First-principles data

With DFT-r2SCAN, we obtain for Cs3OsO4 in I4/mmm (remark: other calculations of this phase find no net moment) a magnetic moment of 1.00 μB per formula unit. Calculations on TaRe2SiN2 in No. 164 with DFT-r2SCAN yield a magnetic moment per formula unit of 1.04 μB.